Formula & Space group & Functional & Energy of mixing ΔE$_{mix}$ (reference states: PdAl and PdMg, both in space group Pm$\bar{3}$m) [meV/atom] \\
\hline
Al$_3$MgPd$_4$ & Im$\bar{3}$m & RPA@r²SCAN & -12.78 \\